According to HSE06, Ca1 Fe1 O6 Si2 (C2/c, monoclinic) has a largest sphere-integrated Fe moment magnitude of 3.49 Bohr magnetons. According to r²SCAN with HSE06 band edges, a tellurium monovacancy in Mo1 O6 Te1 (R$\bar{3}$, rhombohedral) (remark: further charges may be stable) has a ZPL energy for hole capture by the -1 charge state of 1.52 eV, an E$_{rel}$ (h⁺ capture at q = -1) of 0.67 eV, an emission maximum assuming radiative hole capture by a center of charge -1 of 0.85 eV and a PL FWHM (300 K, hole capture, initial charge -1) of 0.55 eV. According to r²SCAN + SOC, electrons in AgTiO(AsO4) (C2/c) has a (PF/τ)_max (300 K) of 9.7 ×10¹⁰ W/(m K² s), a (PF/τ)_max (600 K) of 21 ×10¹⁰ W/(m K² s) and a (PF/τ)_max (900 K) of 31 ×10¹⁰ W/(m K² s). According to r2SCAN, Mn5 Sn1 (Cmmm, orthorhombic) has an unscreened plasma frequency of 3.49 eV, an RMS Fermi velocity of 4.02 ×10⁵ m/s, a ρ$_{0λ}$ product of 17.2 ×10⁻¹⁶ Ω m², a lowest plasma frequency ω$_p$ of 2.62 eV, a maximum plasma frequency of 3.85 eV and a resistivity–mean free path product along the best axis of 14.6 ×10⁻¹⁶ Ω m². At the r²SCAN+rVV10 level, Am2 Cl6 Rb1 (P$\bar{3}$1m, trigonal) shows a calculated bandgap of 0.0 eV. At the r2SCAN level, Cs1 Cu1 K2 O2 (Pnnm, orthorhombic) shows an E$_g$ (r2SCAN, no SOC) of 1.91 eV. According to r2SCAN, Al2 Au3 Ti4 (C2/m, monoclinic) has a nearest-neighbour Au–Al distance of 2.57 Å, a nearest-neighbour Ti–Al distance of 2.72 Å and a nearest-neighbour Ti–Au distance of 2.75 Å. At the Boltzmann equation in r²SCAN level, Dy6 O1 Pt2 (P2$_1$/c, monoclinic) (remark: without scattering by electrons or spins; metallic, and in good metals electrons carry most of the heat; the lattice part leaves out scattering by electrons, so may be too high) shows a ratio of maximum to minimum directional lattice thermal conductivity at 300 K from the Boltzmann transport equation with the r2SCAN functional of 1.16, a minimum over directions of the lattice thermal conductivity κ$_l$ at 300 K from r2SCAN Boltzmann transport of 1.00 W/m·K and an avg. lattice thermal conductivity (LTC) at 300 K with the r2SCAN meta-GGA of 1.1 W/m·K.